| Formula | Space group | System | Method | Result |
|---|---|---|---|---|
| Mo2IrCo5 | Amm2 | - | PBEsol | reflectance at 589 nm 65.91 %; refractive index at 193 nm 1.017 |
| Pb2MgSnS4 | Pmm2 | on the lattice of Pb2CdSnS4 | PBEsol | reflectance at 589 nm 45.63 %; refractive index at 589 nm 4.455; extinction coefficient at 589 nm 1.738; refractive index at 193 nm 1.304; extinction coefficient at 193 nm 1.819 |